First-principles data

r2SCAN meta-GGA predicts that PdAu2O4 (P4/ncc, tetragonal) (600 K) (remark: metallic, and in good metals electrons carry most of the heat; the lattice part leaves out scattering by electrons, so may be too high) has an intragrain lattice thermal conductivity along a for a grain size of 100 nm of 4.1 W/mK, a lattice thermal conductivity κL of an individual 100 nm crystallite along the b axis of 4.1 W/mK and a lattice thermal conductivity κL of an individual 100 nm crystallite along the c axis of 8.5 W/mK.
r2SCAN meta-GGA predicts that alpha-SrGe(PO4)2 (600 K) has an intragrain lattice thermal conductivity along a for a grain size of 100 nm of 1.3 W/mK, a lattice thermal conductivity κL of an individual 100 nm crystallite along the b axis of 2.4 W/mK and a lattice thermal conductivity κL of an individual 100 nm crystallite along the c axis of 1.6 W/mK.